At the DFT-r2SCAN level, ZrNb3Fe8 (R3m) shows a magnetisation of 1.17 T and a spin polarisation at Fermi level of 33 %. At the DFT-r2SCAN level, Ag3BrF3 (C2/m) shows a magnetisation of 0.056 T and a spin polarisation at Fermi level of -42 %. At the DFT-r2SCAN level, CaLa12In3 (P4/mmm) shows a magnetisation of 0.005 T and a spin polarisation at Fermi level of 8 %. At the DFT-r2SCAN level, Zr3Co8Al (R3m) shows a magnetisation of 0.65 T and a spin polarisation at Fermi level of -44 %. At the r2SCAN+U level, Cs2RbMo3F12 (R-3m) shows a magnetisation of 0.10 T. At the DFT-r2SCAN level, Zr6CN2 (P-31m) shows a magnetisation of 0.16 T and a spin polarisation at Fermi level of 8 %. According to DFT-r2SCAN, CrNi9Al2 (P4/mmm) has a magnetisation of 0.022 T and a spin polarisation at Fermi level of 81 %. At the DFT-r2SCAN level, Sc3Nb (Pmm2) shows a magnetisation of 0.086 T and a spin polarisation at Fermi level of -19 %. According to r2SCAN+rVV10, K3La3PaS8 (R-3m) has a magnetisation of 0.026 T. According to DFT-r2SCAN, ScRh4PdGa2 (P4/mmm) has a magnetisation of 0.12 T and a spin polarisation at Fermi level of -67 %. At the DFT-r2SCAN level, TiNb14Pt (Cmmm) shows a magnetisation of 0.058 T and a spin polarisation at Fermi level of -6 %. According to DFT-r2SCAN, Rb3MnH6 (Fm-3m) has a magnetisation of 0.14 T.